## Ca<sub>2</sub>(OH)<sub>4</sub>·3H<sub>2</sub>O (#5), compare: mixture
LDA results
volume V calculated within the local density approximation (LDA): 8.19 Å3/atom
E<sub>f</sub> (LDA): -1.750 eV/atom